Task: estimate the r2SCAN result for ZrNiPd (space group No. 12).
Answer: energy above the ground-state hull 77 meV/atom, E_coh per atom 5.37 eV/atom, N(EF) 0.64 per eV per atom, bare electronic specific heat coefficient γ 4.50 mJ/(mol K²) and mass density 9.01 g/cm³

Q: What does r2SCAN give for CaNi₈In₃ (space group No. 160)?
A: The energy above the ground-state hull is 97 meV/atom, the E_coh per atom is 3.96 eV/atom, the N(EF) is 0.83 per eV per atom, the bare electronic specific heat coefficient γ is 23.6 mJ/(mol K²) and the mass density is 8.50 g/cm³.

Task: estimate the r2SCAN result for Hf₂RhPd₅ (space group No. 55).
Answer: energy above the ground-state hull 0.0 meV/atom, E_coh per atom 5.70 eV/atom, N(EF) 0.42 per eV per atom, bare electronic specific heat coefficient γ 7.84 mJ/(mol K²), mass density 13.16 g/cm³ and SOC-corrected formation energy -0.869 eV/atom

Q: What does r2SCAN give for Nb₁₂Sn₃Ge (space group No. 47)?
A: The energy above the ground-state hull is 18 meV/atom, the E_coh per atom is 5.93 eV/atom, the N(EF) is 1.37 per eV per atom, the bare electronic specific heat coefficient γ is 51.5 mJ/(mol K²), the mass density is 8.78 g/cm³ and the SOC-corrected formation energy is -0.249 eV/atom.

Task: estimate the r2SCAN result for VMo₂B₂ (space group No. 127).
Answer: energy above the ground-state hull 0.0 meV/atom, E_coh per atom 6.28 eV/atom, N(EF) 0.49 per eV per atom, bare electronic specific heat coefficient γ 5.75 mJ/(mol K²) and mass density 8.14 g/cm³

Q: What does PBEsol+DMFT give for CoSn2 (space group I4/mcm) (-2.25% uniaxial strain along [001])?
A: The Sommerfeld coefficient is 4.545 mJ/(mol K²).

Q: What does PBEsol+DMFT give for TaRhCoPt (space group Pmmm) (+1% uniaxial strain along [001])?
A: The Sommerfeld coefficient is 13.032 mJ/(mol K²).

Task: estimate the r2SCAN result for Ni₁₄RhGe (space group No. 38).
Answer: energy above the ground-state hull 52 meV/atom, E_coh per atom 4.68 eV/atom, N(EF) 1.09 per eV per atom, bare electronic specific heat coefficient γ 41.0 mJ/(mol K²) and mass density 9.44 g/cm³

Task: estimate the r2SCAN result for Sr₆Cu₂N (space group No. 14).
Answer: energy above the ground-state hull 68 meV/atom, E_coh per atom 2.79 eV/atom, N(EF) 0.56 per eV per atom, bare electronic specific heat coefficient γ 11.79 mJ/(mol K²) and mass density 3.65 g/cm³

Task: estimate the PBEsol result for half-Heusler HfIrSb (space group F-43m).
Answer: minimum optical phonon frequency ω_min at the Γ point (imaginary modes negative) 163.6 cm^-1, average linear thermal expansion coefficient at 300 K 6.283 ppm/°C, Grüneisen γ(300 K) 1.674, isobaric heat capacity Cp at T = 300 K 72.33 J/(mol K) and S(298.15 K) 106.89 J/(mol K)

Q: What does PBEsol+DMFT give for VO₂ (space group No. 205)?
A: The Sommerfeld coefficient is 113.82 mJ/(mol K²).

Task: estimate the r2SCAN result for Ce₃AlC (space group No. 221).
Answer: Cv(50 K) 51.0 J/(mol K), Cv(100 K) 86.5 J/(mol K), Cv(200 K) 111.0 J/(mol K), Cv(298 K) 118.0 J/(mol K), Cv(600 K) 123.0 J/(mol K) and Cv(1000 K) 124.0 J/(mol K)